{"compound": "Ba2LaNbO6", "space_group": "C2/m", "system": "-2% uniaxial strain along [100]", "method": "LC-ωPBE", "frequency of the lowest Γ-point optical mode (negative values denote imaginary frequencies) [cm-1]": 62.98}
{"compound": "tetragonal SrMgZnGa2", "space_group": "I-4m2, tetragonal", "system": "+1.5% biaxial strain in the (110) plane", "method": "DFT-PBEsol", "frequency of the lowest Γ-point optical mode (negative values denote imaginary frequencies) [cm-1]": 89.74}